When rhombohedral In4NSb3 [R3m] is calculated with HSE06, the average volume per atom is 29.9 Å^3/atom.
We ran PET-OMAD-S+D3(BJ) (machine-learned potential) on monoclinic Ga2Se2S [Cm] and found that its average volume per atom is 20.8 Å^3/atom.